InN in F-43m; AM05; unit cell volume (Z = 4): 127.2 Å³
ZrTaV4 in I212121; PBEsol; unit cell volume (Z = 8): 732.3 Å³
Sc$_{4}$GaC$_{2}$Sb in P$\bar{6}$m2; BEEF-vdW; unit cell volume: 142.5 Å³; number of atoms in the cell: 8
TiV2MoS6 in R3; r2SCAN; conventional cell volume (hexagonal axes, 30 atoms): 492.0 Å³; volume per atom: 16.40 Å³